Ca₃Ir₄Sn₄ (space group I4̄3m, #217), (100) slab, 8.0 Å film by r²SCAN → nearest-neighbor distance averaged over all atoms 2.747 Å, film thickness t from the outermost nuclear positions 7.311 Å, minimum interatomic distance 2.525 Å